[DFT-r2SCAN] Hf2KSbO6 in R3m: cell volume (hexagonal axes) = 439.2 Å³, number of formula units Z = 3
[optB86b-vdW] molybdenum oxide dibromide (MoOBr2) in C2/m: volume of the conventional unit cell = 344.0 Å³, number of atoms in the cell = 16
[DFT-r2SCAN] GaTl2Ho5 in I4/mcm: unit cell volume (32 atoms) = 852.8 Å³
[DFT-r2SCAN] Ag3TaSe4 in P-43m: unit-cell volume = 241.9 Å³, number of formula units Z = 1, volume per atom = 30.24 Å³
[vdW-DF] MgCd4STe4 in Cm: conventional cell volume = 709.2 Å³, number of formula units Z = 2
[DFT-r2SCAN] InTaO3 in Fd-3m: unit-cell volume (Z = 16) = 1185 Å³
[DFT-PBEsol] VNi5 in C2/m: volume of the unit cell (Z = 2) = 127.3 Å³
[DFT-r2SCAN] Dy2S3 in Pnma: cell volume V = 429.0 Å³, number of formula units Z = 4
[r²SCAN+rVV10] Y2Bi4O8Te in Cmmm: cell volume V (30 atoms) = 555.3 Å³, volume per atom = 18.51 Å³
[DFT (LDA)] Al3Ag in Pmmm: cell volume V (Z = 1) = 63.64 Å³, volume per atom = 15.91 Å³
[DFT-HSE06] La5SbP4 in Immm: conventional cell volume = 580.8 Å³, number of atoms in the cell = 20, volume per atom = 29.04 Å³
[r²SCAN+rVV10] CsClF2 in P4/mmm: unit cell volume (Z = 1) = 98.20 Å³, volume per atom = 24.55 Å³
[DFT-r2SCAN] NbZr3N in Pm-3m: volume of the unit cell (5 atoms) = 90.95 Å³
[DFT (LDA)] Ga2Ni2LaMg in P-3m1: unit-cell volume = 102.0 Å³, number of atoms in the cell = 6
[DFT-r2SCAN] Al3GaC2O2 in Fmm2: unit cell volume (32 atoms) = 365.3 Å³
[DFT (LDA)] zinc-blende magnesium telluride: volume of the conventional unit cell (Z = 4) = 258.5 Å³
[DFT-r2SCAN] CuKO in Cmcm: unit-cell volume = 254.9 Å³, number of atoms in the cell = 12
[DFT-r2SCAN] Ir2HfSi in P63/mmc: volume of the conventional unit cell = 127.6 Å³, number of formula units Z = 2
[DFT-PBEsol] Sn2MgSb2 in R-3m: cell volume (hexagonal axes) = 415.1 Å³, number of atoms in the cell = 15, volume per atom = 27.67 Å³
[DFT-PBE] AlBi3O6 in R3: unit cell volume (hexagonal axes, 30 atoms) = 438.8 Å³
[BEEF-vdW] SrGeBr6 in Fm-3m: volume of the unit cell = 1413 Å³, number of formula units Z = 4
[r²SCAN+D4] Cd3La2O2Br8 in P-3m1: volume of the conventional unit cell = 413.0 Å³, number of atoms in the cell = 15
[DFT-r2SCAN] L21 AlMnNi2: unit cell volume = 191.7 Å³, number of atoms in the cell = 16
[HSEsol] IrAgRb2Br6 in Fm-3m: unit cell volume (Z = 4) = 1159 Å³, volume per atom = 28.98 Å³